According to r2SCAN, Cu6Au5Ag4 [R3] has a cell volume V (hexagonal axes, Z = 3) of 745.3 Å³.
At the MACE-MPA-0 (machine-learned potential) level, NiPd3Co [Cm] shows a cell volume V of 138.3 Å³, a number of formula units Z of 2 and a volume per atom of 13.83 Å³.